Ba₂ZnBiP (No. 11)
functional: HSE06+SOC
Seebeck coefficient S of the undoped material at 600 K: 259 uV/K
Seebeck coefficient S of the undoped material at 900 K: 165 uV/K

Bi₃ScSe₆ (No. 11)
functional: r²SCAN+SOC
remark: The undoped crystal's own electrons and holes change the coefficient by 10 μV/K or more up to 10¹⁹ per cm³ at 600 K and up to 10²⁰ at 900 K, and the second set's often at heavier doping and lower temperature too. Those values, of which some even have their sign reversed, hang on the gap, and on giving electrons and holes the same relaxation time. r2SCAN usually makes a gap too narrow. HSE06 gives these bands a gap of 0.56 eV
Seebeck coefficient S of the undoped material in its most conductive direction at 300 K: -619 uV/K
Seebeck coefficient S of the undoped material in its most conductive direction at 600 K: -385 uV/K
Seebeck coefficient S of the undoped material in its most conductive direction at 900 K: -288 uV/K
thermoelectric power of the undoped crystal along its second-best conducting axis at 300 K: 421 uV/K
thermoelectric power of the undoped crystal along its second-best conducting axis at 600 K: -30 uV/K
thermoelectric power of the undoped crystal along its second-best conducting axis at 900 K: 17 uV/K

CaRh2Ge2 (I4/mmm)
functional: HSE06+SOC
Seebeck coefficient S of the undoped material at 300 K: 0 uV/K
Seebeck coefficient S of the undoped material at 600 K: 1 uV/K
Seebeck coefficient S of the undoped material at 900 K: 1 uV/K

MoO₃ (No. 7)
functional: r²SCAN+SOC
Seebeck coefficient S of the undoped material at 900 K: -336 uV/K

GeP3 (R-3m)
functional: HSE06+SOC
thermopower S (undoped, a direction, 300 K): 3 uV/K
thermopower S (undoped, a direction, 600 K): 7 uV/K
thermopower S (undoped, a direction, 900 K): 10 uV/K
Seebeck coefficient along c at zero doping and T = 300 K: 1 uV/K
Seebeck coefficient along c at zero doping and T = 600 K: 3 uV/K
Seebeck coefficient along c at zero doping and T = 900 K: 5 uV/K

AgAuTe₄ (No. 13)
functional: HSE06+SOC
Seebeck coefficient S of the undoped material at 300 K: -4 uV/K
Seebeck coefficient S of the undoped material at 600 K: -17 uV/K
Seebeck coefficient S of the undoped material at 900 K: -20 uV/K

SrAg₂S₂ (No. 164)
functional: r²SCAN+SOC
thermopower S (undoped, a direction, 900 K): -462 uV/K
Seebeck coefficient along c at zero doping and T = 900 K: -473 uV/K

PtSiS (Pca21)
functional: HSE06+SOC
Seebeck coefficient S of the undoped material at 900 K: -272 uV/K

Sr₄Bi₂O (No. 107)
functional: HSE06+SOC
Seebeck coefficient S of the undoped material at 600 K: -53 uV/K
Seebeck coefficient S of the undoped material at 900 K: -33 uV/K

PdS₂ (No. 12)
functional: HSE06+SOC
Seebeck coefficient S of the undoped material in its most conductive direction at 600 K: -100 uV/K
Seebeck coefficient S of the undoped material in its most conductive direction at 900 K: -95 uV/K
thermoelectric power of the undoped crystal along its second-best conducting axis at 600 K: -496 uV/K
thermoelectric power of the undoped crystal along its second-best conducting axis at 900 K: -383 uV/K
thermopower S at 600 K (undoped, direction of third-highest electrical conductivity): 469 uV/K
thermopower S at 900 K (undoped, direction of third-highest electrical conductivity): 380 uV/K

Y₂AgP₂O (No. 12)
functional: HSE06+SOC
Seebeck coefficient S of the undoped material in its most conductive direction at 300 K: -417 uV/K
Seebeck coefficient S of the undoped material in its most conductive direction at 600 K: -209 uV/K
Seebeck coefficient S of the undoped material in its most conductive direction at 900 K: -151 uV/K
thermoelectric power of the undoped crystal along its second-best conducting axis at 300 K: -121 uV/K
thermoelectric power of the undoped crystal along its second-best conducting axis at 600 K: -12 uV/K
thermoelectric power of the undoped crystal along its second-best conducting axis at 900 K: 20 uV/K

ScAl₂CON (No. 166)
functional: HSE06+SOC
Seebeck coefficient S of the undoped material at 600 K: -63 uV/K
Seebeck coefficient S of the undoped material at 900 K: -13 uV/K

AuCl (No. 141)
functional: HSE06+SOC
Seebeck coefficient S of the undoped material at 900 K: -609 uV/K

CuScZrSe₄ (No. 74)
functional: HSE06+SOC
thermopower S (undoped, a direction, 300 K): -18 uV/K
thermopower S (undoped, a direction, 600 K): -12 uV/K
thermopower S (undoped, a direction, 900 K): -20 uV/K
intrinsic Sbb(300 K): -235 uV/K
intrinsic Sbb(600 K): -111 uV/K
intrinsic Sbb(900 K): -68 uV/K

LaPdP (P63/mmc)
functional: HSE06+SOC
Seebeck coefficient S of the undoped material at 300 K: -7 uV/K
Seebeck coefficient S of the undoped material at 600 K: -9 uV/K
Seebeck coefficient S of the undoped material at 900 K: -6 uV/K

CdZnSi₂As₄ (No. 82)
functional: r²SCAN+SOC
thermopower S (undoped, a direction, 900 K): -399 uV/K
Seebeck coefficient along c at zero doping and T = 900 K: -263 uV/K

AgCuHgGeS₄ (No. 82)
functional: r²SCAN+SOC
remark: The undoped crystal's own electrons and holes change the coefficient by 10 μV/K or more up to 10¹⁸ per cm³ at 300 K, up to 10¹⁹ at 600 K and up to 10²⁰ at 900 K, and the second set's often at heavier doping and lower temperature too. Those values, of which some even have their sign reversed, hang on the gap, and on giving electrons and holes the same relaxation time. r2SCAN usually makes a gap too narrow. HSE06 gives these bands a gap of 1.03 eV
thermopower S (undoped, a direction, 300 K): -354 uV/K
thermopower S (undoped, a direction, 600 K): -170 uV/K
thermopower S (undoped, a direction, 900 K): -121 uV/K
Seebeck coefficient along c at zero doping and T = 300 K: -335 uV/K
Seebeck coefficient along c at zero doping and T = 600 K: -150 uV/K
Seebeck coefficient along c at zero doping and T = 900 K: -103 uV/K

Ca₄BiNTe (No. 63)
functional: HSE06+SOC
Seebeck coefficient S of the undoped material at 600 K: -5 uV/K
Seebeck coefficient S of the undoped material at 900 K: -12 uV/K

BaNiN₃ (No. 12)
functional: r²SCAN+SOC
remark: The undoped crystal's own electrons and holes change the coefficient by 10 μV/K or more up to 10¹⁹ per cm³ at 600 K and up to 10²⁰ at 900 K, and the second set's often at heavier doping and lower temperature too. Those values, of which some even have their sign reversed, hang on the gap, and on giving electrons and holes the same relaxation time. r2SCAN usually makes a gap too narrow. HSE06 gives these bands a gap of 1.66 eV; The holes are so heavy that they may hop rather than move in bands, which the calculation assumes
Seebeck coefficient S of the undoped material in its most conductive direction at 300 K: 638 uV/K
Seebeck coefficient S of the undoped material in its most conductive direction at 600 K: -437 uV/K
Seebeck coefficient S of the undoped material in its most conductive direction at 900 K: -287 uV/K
thermoelectric power of the undoped crystal along its second-best conducting axis at 300 K: -895 uV/K
thermoelectric power of the undoped crystal along its second-best conducting axis at 600 K: 353 uV/K
thermoelectric power of the undoped crystal along its second-best conducting axis at 900 K: 257 uV/K

Na2AuBi (Cmcm)
functional: r²SCAN+SOC
remark: The undoped crystal's own electrons and holes change the coefficient by 10 μV/K or more up to 10¹⁸ per cm³ at 300 K, up to 10¹⁹ at 600 K and up to 10²⁰ at 900 K, and the second set's often at heavier doping and lower temperature too. Those values hang on the gap, and on giving electrons and holes the same relaxation time. r2SCAN usually makes a gap too narrow. HSE06 gives these bands a gap of 0.39 eV
Seebeck coefficient along c at zero doping and T = 300 K: 153 uV/K
Seebeck coefficient along c at zero doping and T = 600 K: 65 uV/K
Seebeck coefficient along c at zero doping and T = 900 K: 18 uV/K

Sb8Se9S3 (P-1)
functional: r²SCAN+SOC
remark: The undoped crystal's own electrons and holes change the coefficient by 10 μV/K or more up to 10¹⁸ per cm³ at 900 K, and the second set's often at heavier doping and lower temperature too. Those values hang on the gap, and on giving electrons and holes the same relaxation time. r2SCAN usually makes a gap too narrow. In the DFT code and without spin-orbit coupling, HSE06 gives these bands a gap of 1.48 eV
Seebeck coefficient S of the undoped material at 600 K: -527 uV/K
Seebeck coefficient S of the undoped material at 900 K: -399 uV/K

CuBSe₂ (No. 12)
functional: r²SCAN+SOC
remark: The undoped crystal's own electrons and holes change the coefficient by 10 μV/K or more up to 10²¹ per cm³ at 300 K, up to 10²¹ at 600 K and up to 10²¹ at 900 K, and the second set's often at heavier doping and lower temperature too. Those values hang on the overlap, and on giving electrons and holes the same relaxation time. r2SCAN can close a real gap
thermopower S at 300 K (undoped, direction of third-highest electrical conductivity): 16 uV/K
thermopower S at 600 K (undoped, direction of third-highest electrical conductivity): 21 uV/K
thermopower S at 900 K (undoped, direction of third-highest electrical conductivity): 21 uV/K

ZnInGaTe₄ (No. 82)
functional: HSE06+SOC
thermopower S (undoped, a direction, 900 K): -386 uV/K
Seebeck coefficient along c at zero doping and T = 900 K: -109 uV/K

W₂MoTe₄Se₂ (No. 156)
functional: HSE06+SOC
Seebeck coefficient S of the undoped material at 300 K: -191 uV/K
Seebeck coefficient S of the undoped material at 600 K: -130 uV/K
Seebeck coefficient S of the undoped material at 900 K: -123 uV/K